Calculations on Zn6AgRh in Pmm2, No. 25 with r2SCAN yield a formation energy relative to the convex hull of 39 meV/atom, an E_coh of 2.33 eV atom⁻¹, a density of states at the Fermi energy of 0.27 per eV per atom, an unrenormalized Sommerfeld coefficient γ0 of 5.12 mJ/(mol K²) and a density ρ of 8.88 g/cm³. With r2SCAN, we obtain for Zr3BTe in Cmcm, No. 63 a formation energy relative to the convex hull of 0.0 meV/atom, an E_coh of 5.91 eV atom⁻¹, a density of states at the Fermi energy of 0.39 per eV per atom, an unrenormalized Sommerfeld coefficient γ0 of 4.60 mJ/(mol K²), a density ρ of 7.00 g/cm³ and a formation energy with SOC of -0.802 eV atom⁻¹. With r2SCAN, we obtain for Ti2Sb in I4/mmm a formation energy relative to the convex hull of 0.0 meV/atom, an E_coh of 4.52 eV atom⁻¹, a density of states at the Fermi energy of 0.74 per eV per atom, an unrenormalized Sommerfeld coefficient γ0 of 5.19 mJ/(mol K²), a density ρ of 6.35 g/cm³ and a formation energy with SOC of -0.545 eV atom⁻¹. Calculations on Ti3As in P4_2/n, No. 86 with r2SCAN yield a formation energy relative to the convex hull of 0.0 meV/atom, an E_coh of 4.97 eV atom⁻¹, a density of states at the Fermi energy of 0.60 per eV per atom, an unrenormalized Sommerfeld coefficient γ0 of 5.60 mJ/(mol K²) and a density ρ of 5.53 g/cm³. Calculations on Sc3Mg in P4/mmm with r2SCAN yield a formation energy relative to the convex hull of 23 meV/atom, an E_coh of 3.45 eV atom⁻¹, a density of states at the Fermi energy of 0.69 per eV per atom, an unrenormalized Sommerfeld coefficient γ0 of 6.48 mJ/(mol K²) and a density ρ of 2.70 g/cm³. Calculations on IrBa2N2 in I4/mmm, No. 139 with r2SCAN yield a formation energy relative to the convex hull of 33 meV/atom, an E_coh of 4.80 eV atom⁻¹, a density of states at the Fermi energy of 0.59 per eV per atom, an unrenormalized Sommerfeld coefficient γ0 of 7.00 mJ/(mol K²), a density ρ of 7.28 g/cm³ and a formation energy with SOC of -0.651 eV atom⁻¹. With r2SCAN, we obtain for In9Sc2Sr3 in Immm, No. 71 a formation energy relative to the convex hull of 71 meV/atom, an E_coh of 3.01 eV atom⁻¹, a density of states at the Fermi energy of 0.46 per eV per atom, an unrenormalized Sommerfeld coefficient γ0 of 15.1 mJ/(mol K²) and a density ρ of 5.95 g/cm³. With r2SCAN, we obtain for Pd6Ca2Sb3 in P-62m, No. 189 a formation energy relative to the convex hull of 67 meV/atom, an E_coh of 3.99 eV atom⁻¹, a density of states at the Fermi energy of 0.27 per eV per atom, an unrenormalized Sommerfeld coefficient γ0 of 6.9 mJ/(mol K²), a density ρ of 7.81 g/cm³ and a formation energy with SOC of -0.675 eV atom⁻¹. With r2SCAN, we obtain for SnCeLi in P6_3mc, No. 186 a formation energy relative to the convex hull of 0.0 meV/atom, an E_coh of 3.65 eV atom⁻¹, a density of states at the Fermi energy of 0.11 per eV per atom, an unrenormalized Sommerfeld coefficient γ0 of 0.75 mJ/(mol K²) and a density ρ of 5.62 g/cm³. With r2SCAN, we obtain for Ru2MgAs2 in I4/mmm, No. 139 a formation energy relative to the convex hull of 96 meV/atom, an E_coh of 4.36 eV atom⁻¹, a density of states at the Fermi energy of 0.32 per eV per atom, an unrenormalized Sommerfeld coefficient γ0 of 3.75 mJ/(mol K²) and a density ρ of 7.36 g/cm³. With r2SCAN, we obtain for AlNi7Sb2As2 in I4/mmm, No. 139 a formation energy relative to the convex hull of 55 meV/atom, an E_coh of 4.20 eV atom⁻¹, a density of states at the Fermi energy of 0.32 per eV per atom, an unrenormalized Sommerfeld coefficient γ0 of 9.1 mJ/(mol K²), a density ρ of 7.62 g/cm³ and a formation energy with SOC of -0.284 eV atom⁻¹. With r2SCAN, we obtain for quaternary Heusler SnNiCoMn a formation energy relative to the convex hull of 0.0 meV/atom, an E_coh of 4.18 eV atom⁻¹, a density of states at the Fermi energy of 0.22 per eV per atom, an unrenormalized Sommerfeld coefficient γ0 of 2.12 mJ/(mol K²), a density ρ of 8.79 g/cm³ and a formation energy with SOC of -0.215 eV atom⁻¹. With r2SCAN, we obtain for Pd2AgZn3 in P4/mmm a formation energy relative to the convex hull of 25 meV/atom, an E_coh of 2.98 eV atom⁻¹, a density of states at the Fermi energy of 0.29 per eV per atom, an unrenormalized Sommerfeld coefficient γ0 of 4.14 mJ/(mol K²) and a density ρ of 9.88 g/cm³. With r2SCAN, we obtain for TaNb5Ir2 in P-4m2 a formation energy relative to the convex hull of 0.0 meV/atom, an E_coh of 7.29 eV atom⁻¹, a density of states at the Fermi energy of 0.49 per eV per atom, an unrenormalized Sommerfeld coefficient γ0 of 9.20 mJ/(mol K²), a density ρ of 12.53 g/cm³ and a formation energy with SOC of -0.512 eV atom⁻¹. With r2SCAN, we obtain for Al5MgY6 in Cmmm, No. 65 a formation energy relative to the convex hull of 18 meV/atom, an E_coh of 4.11 eV atom⁻¹, a density of states at the Fermi energy of 0.36 per eV per atom, an unrenormalized Sommerfeld coefficient γ0 of 10.3 mJ/(mol K²) and a density ρ of 4.01 g/cm³. With r2SCAN, we obtain for PdRhHfSc in F-43m, No. 216 a formation energy relative to the convex hull of 70 meV/atom, an E_coh of 5.84 eV atom⁻¹, a density of states at the Fermi energy of 0.71 per eV per atom, an unrenormalized Sommerfeld coefficient γ0 of 6.72 mJ/(mol K²), a density ρ of 10.29 g/cm³ and a formation energy with SOC of -0.860 eV atom⁻¹. With r2SCAN, we obtain for Zn4PdY in F-43m, No. 216 a formation energy relative to the convex hull of 92 meV/atom, an E_coh of 2.77 eV atom⁻¹, a density of states at the Fermi energy of 0.65 per eV per atom, an unrenormalized Sommerfeld coefficient γ0 of 9.18 mJ/(mol K²) and a density ρ of 7.83 g/cm³. With r2SCAN+U, we obtain for CoBi2SbO8 in Cmmm, No. 65 a formation energy relative to the convex hull of 90 meV/atom, a density of states at the Fermi energy of 0.13 per eV per atom, an unrenormalized Sommerfeld coefficient γ0 of 3.6 mJ/(mol K²), a density ρ of 7.82 g/cm³ and a formation energy with SOC of -1.186 eV atom⁻¹. With r2SCAN, we obtain for Ag9Sr2Ba in R-3m, No. 166 a formation energy relative to the convex hull of 38 meV/atom, an E_coh of 2.82 eV atom⁻¹, a density of states at the Fermi energy of 0.45 per eV per atom, an unrenormalized Sommerfeld coefficient γ0 of 12.7 mJ/(mol K²) and a density ρ of 7.62 g/cm³. Calculations on ordered MgAuSb0.5As0.5 in Pm, No. 6 with r2SCAN yield a formation energy relative to the convex hull of 30 meV/atom, an E_coh of 3.07 eV atom⁻¹, a density of states at the Fermi energy of 0.12 per eV per atom, an unrenormalized Sommerfeld coefficient γ0 of 0.87 mJ/(mol K²), a density ρ of 8.27 g/cm³ and a formation energy with SOC of -0.473 eV atom⁻¹. Calculations on Mo2V4Ge3C3 in C2/c, No. 15 with r2SCAN yield a formation energy relative to the convex hull of 64 meV/atom, an E_coh of 5.75 eV atom⁻¹, a density of states at the Fermi energy of 0.66 per eV per atom, an unrenormalized Sommerfeld coefficient γ0 of 18.8 mJ/(mol K²) and a density ρ of 7.35 g/cm³. With r2SCAN, we obtain for NiCu2Te4 in Imma, No. 74 a formation energy relative to the convex hull of 65 meV/atom, an E_coh of 3.16 eV atom⁻¹, a density of states at the Fermi energy of 0.64 per eV per atom, an unrenormalized Sommerfeld coefficient γ0 of 10.57 mJ/(mol K²), a density ρ of 7.10 g/cm³ and a formation energy with SOC of -0.085 eV atom⁻¹. Calculations on Cr3WV in Cmcm, No. 63 with r2SCAN yield a formation energy relative to the convex hull of 101 meV/atom, an E_coh of 4.55 eV atom⁻¹, a density of states at the Fermi energy of 0.39 per eV per atom, an unrenormalized Sommerfeld coefficient γ0 of 4.55 mJ/(mol K²), a density ρ of 9.87 g/cm³ and a formation energy with SOC of 0.073 eV atom⁻¹. With r2SCAN+rVV10, we obtain for In3LaTe4 in R-3m, No. 166 a formation energy relative to the convex hull of 118 meV/atom, an E_coh of 3.54 eV atom⁻¹, a density of states at the Fermi energy of 0.20 per eV per atom, an unrenormalized Sommerfeld coefficient γ0 of 3.76 mJ/(mol K²), a density ρ of 6.25 g/cm³ and a formation energy with SOC of -0.760 eV atom⁻¹.